{"formula": "IrCo4Ni2", "sg": "R3m", "xc": "DFT (PBEsol)", "conventional cell volume (hexagonal axes) [Å³]": 234.5, "number of formula units Z": 3}
{"formula": "Sn2CdTe3", "sg": "P-3m1", "xc": "PET-MAD-S 1.6 (machine-learned potential)", "conventional cell volume (6 atoms) [Å³]": 185.8}